DFT results

Within vdW-DF-cx, Ni incorporated on the Fe sublattice (NiFe) in Fe1 P1 Ta4 (P4/mcc) (site fraction 1/4) (remark: doubtful: it includes the strain energy of another functional's geometry) is found to have a substitutional energy of -0.3 eV.
Within DFT-PBEsol, Cd5Hg2STe6 (Cm) (-1.2% biaxial strain in the (001) plane) is found to have a strain-induced change in total energy of 1.681 meV/atom and an average in-plane stress (tensile positive) of -0.649 GPa.